1. MoNbCN (P3m1): GGA-PBE conventional cell volume 43.49 Å³, number of atoms in the cell 4
2. Tl5BiTe4 (C2/m): r²SCAN conventional cell volume (20 atoms) 735.2 Å³
3. Al₆InSb₇ (R3): r²SCAN conventional cell volume (hexagonal axes) 1268 Å³, number of formula units Z 3
4. VNb₂Se₉ (P2₁/m): r2SCAN+rVV10 conventional cell volume 513.8 Å³, number of formula units Z 2
5. CaPtAsN (P4/nmm): HSE03 conventional cell volume (Z = 2) 136.0 Å³, volume per atom 17.00 Å³
6. HfVNb2N4 (P2/m): PET-OMAD-S (machine-learned potential) conventional cell volume (Z = 1) 82.16 Å³
7. Ir2GaSb (P-6m2): PET-MAD-S 1.6 (machine-learned potential) conventional cell volume 71.64 Å³, number of formula units Z 1
8. Al₃Pt (Cmmm): GGA-PBEsol conventional cell volume (Z = 2) 120.2 Å³
9. PtDySi (P6₃/mmc): GGA-PBE conventional cell volume 120.3 Å³, number of formula units Z 2
10. Sn₄BN₃ (Pm3̄m): PET-OMAD-S (machine-learned potential) conventional cell volume 109.6 Å³, number of formula units Z 1, volume per atom 13.70 Å³
11. TiPuCl₆ (C2/m): r2SCAN+U+rVV10 conventional cell volume (16 atoms) 422.9 Å³, volume per atom 26.43 Å³
12. pyrochlore Ir₂Bi₂O₇: GGA-PBEsol conventional cell volume (88 atoms) 1099 Å³, volume per atom 12.49 Å³